Simulation summary

* a-SiO2/mostly crystalline HfO2 interface with a 75/25 La/Ba mixed-oxide layer: r²SCAN (remark: a learned potential made the glass) gate threshold voltage shift -0.888 V, thickness increment Δt 2.964 Å, energy per cation relative to the crystalline oxide -0.771 eV